DFT results

1. La6SeSO6 (R3, #146): SevenNet-0 (machine-learned potential) unit-cell volume (hexagonal axes) 923.4 Å³, number of formula units Z 3